[RPBE] D019 Co3Pt (0001) (remark: on (0001), next to Co): CO2 dissociation TS energy (RPBE) = 0.92 eV